Calculated properties

According to r2SCAN, Zr3Ti2Ni3 (space group P63/mcm) has a bulk modulus of 135 GPa.
According to r2SCAN, BaCaPb (space group Pnma) has an elastic constant (C44) of 24.5 GPa, an elastic constant (C55) of 16.8 GPa and an elastic constant (C66) of 23.1 GPa.
At the r2SCAN with HSE06 band edges level, F on Se's site in Cu2MgSnSe4 (space group I-4) (in the growth that favours it most) (remark: further charges may be stable) shows a formation energy with Fermi level in mid gap of 1.79 eV.
According to PBEsol, Mg2TiHg (space group P4/mmm) has an elastic constant C13 of 52.71 GPa, an elastic constant C33 of 107.7 GPa, an elastic constant C44 of 57.55 GPa and a Poisson's ratio (Hill average) of 0.286.
According to r2SCAN, VCoIrGa (space group F-43m) has a shear modulus of 83.8 GPa, a Young's modulus of 224 GPa, a Poisson ratio of 0.34, a density of 11.8 g/cm³, a hydrostatic bulk modulus of 230 GPa and a universal anisotropy index of 2.1.
At the r2SCAN level, Cu2ZnSiS4 (space group Pmn21) shows an elastic constant (C11) of 138 GPa, an elastic constant (C12) of 64.8 GPa, an elastic constant (C13) of 50.1 GPa, an elastic constant (C22) of 135 GPa, an elastic constant (C23) of 51.0 GPa and an elastic constant (C33) of 177 GPa.
According to r2SCAN, CuP3O9 (space group P212121) has an energy above hull of 27 meV/atom, a cohesive energy of 4.96 eV/atom and a density of 3.43 g/cm³.
At the r2SCAN level, the (100) surface of LaPdGe2Si (space group I4mm) (8.9 Å film) shows a surface energy of 0.9 J/m².
According to r2SCAN, Sc2Co3Al (space group P63/mmc) has a mean Bader charge (Sc) of 1.47 e, a mean Bader charge (Co) of -1.18 e and a mean Bader charge (Al) of 0.60 e.
According to r2SCAN+rVV10, Cs2ThSnTe4 (space group P2/m) has a calculated least direct gap of 1.33 eV and a calculated band gap with spin-orbit coupling of 1.04 eV.
According to optB88-vdW, V4TaIr5 (space group P4/mmm) (on the lattice of V4CrIr5) has a density of states within about 0.2 eV of the Fermi level of 1.000 states/eV per atom.
At the r2SCAN level, a Ca2ZnAsN(10-1) slab (space group P21/m) (As-terminated, with CaZn beneath) shows a filled surface states above valence top of 0.12 eV, an empty surface states below conduction bottom of 0.43 eV and a tensile surface stress averaged over directions of -0.8 N/m.
At the MACE-MPA-0 (machine-learned potential) level, YC8 (space group P6/mmm) shows an elastic constant C11 of 666.6 GPa, an elastic constant C12 of 112.7 GPa, an elastic constant C13 of 18.25 GPa, an elastic constant C33 of 182.4 GPa and an elastic constant C44 of -12.40 GPa.
According to r2SCAN+U, Ba2AmWO6 (space group C2/m) has an electron mass (along b) of 1.4 m_e, an electron mass (along a) of 1.5 m_e and an electron mass (normal to the ab plane) of 15 m_e.
According to r2SCAN, the Sb 3d level in InAlSb2 (space group I-42d) (reference: antimony, in space group 166) has a binding energy from the valence band top of 527.42 eV, a binding energy shift of -0.78 eV, an initial state part of the shift of -1.22 eV and a screening part of the shift of 0.44 eV.
According to HSE06, Li4TeO5 (space group I4/m) has a calculated band gap of 4.6 eV.